[r2SCAN] Sn₆Pb₂SSe₅Te₂ (Pm): unit-cell volume = 474.2 Å³, number of formula units Z = 1
[r2SCAN] SrZrTeO₆ (P312): volume of the conventional unit cell (Z = 1) = 133.9 Å³, volume per atom = 14.88 Å³
[MACE-MPA-0 (machine-learned potential)] lithium arsenide (Li₃As) (Pm3̄n): cell volume V = 117.5 Å³, number of formula units Z = 2, volume per atom = 14.68 Å³
[rev-vdW-DF2] ZnGa₂HfO₆ (P6̄m2): volume of the unit cell = 117.9 Å³, number of atoms in the cell = 10
[PBEsol] MgScRhPt (P4̄2m): cell volume (16 atoms) = 252.2 Å³, volume per atom = 15.76 Å³
[PBEsol] Ir5RhSi4 (C2/m): cell volume V (Z = 2) = 279.0 Å³, volume per atom = 13.95 Å³
[MACE-MPA-0 (machine-learned potential)] TiTa₂W₅ (Pm): unit cell volume = 132.6 Å³, number of formula units Z = 1
[WC] MgZn2S2Se (I-4m2): unit cell volume = 261.9 Å³, number of atoms in the cell = 12, volume per atom = 21.83 Å³